Formula  Space group  Theory  Result
CuGe2Se4  P-42m, No. 111  r2SCAN+rVV10  quadrupole coupling size (Ge) 3.93 MHz; highest NQR line (Ge) 0.655 MHz; field gradient Vzz (Se) -31.9 ×10²¹ V/m²; field gradient's asymmetry (Se) 0.82
NbVCoPt  Pmmm  r²SCAN  quadrupole coupling size (V) 2.31 MHz; highest NQR line (V) 0.491 MHz; field gradient Vzz (Co) 1.83 ×10²¹ V/m²; quadrupole coupling size (Co) 18.6 MHz; highest NQR line (Co) 3.99 MHz
CsScSe3Zn  Cmcm, No. 63  r2SCAN+rVV10  quadrupole coupling size (Zn) 8.48 MHz; highest NQR line (Zn) 2.52 MHz; field gradient Vzz (Sc) 1.93 ×10²¹ V/m²; field gradient's asymmetry (Sc) 0.05; quadrupole coupling size (Sc) 10.3 MHz; highest NQR line (Sc) 2.20 MHz
Be3F9KZn  P-6c2, No. 188  r²SCAN  quadrupole coupling size (Zn) 0.091 MHz; highest NQR line (Zn) 0.027 MHz; field gradient Vzz (Be) 0.21 ×10²¹ V/m²; field gradient's asymmetry (Be) 0.73; quadrupole coupling size (Be) 0.269 MHz; highest NQR line (Be) 0.146 MHz
C14H12BBrN2O2  C2/m, No. 12  r2SCAN+rVV10  quadrupole coupling size (O) 5.82 MHz; highest NQR line (O) 1.74 MHz; field gradient Vzz (N) -8.23 ×10²¹ V/m²; field gradient's asymmetry (N) 0.18; quadrupole coupling size (N) 4.07 MHz; highest NQR line (N) 3.23 MHz
AsCNbTi  P-6m2, No. 187  r²SCAN  quadrupole coupling size (Nb) 0.439 MHz; highest NQR line (Nb) 0.073 MHz; field gradient Vzz (C) 0.17 ×10²¹ V/m²; field gradient's asymmetry (C) 0.00
BaSrLuBiO6  Pc  r²SCAN  quadrupole coupling size (Sr) 29.3 MHz; highest NQR line (Sr) 4.86 MHz; field gradient Vzz (Lu) 2.11 ×10²¹ V/m²; field gradient's asymmetry (Lu) 0.37; quadrupole coupling size (Lu) 178 MHz; highest NQR line (Lu) 37.6 MHz
Ag2AsBaS4  I222, No. 23  r2SCAN+rVV10  quadrupole coupling size (S) 23.2 MHz; highest NQR line (S) 12.5 MHz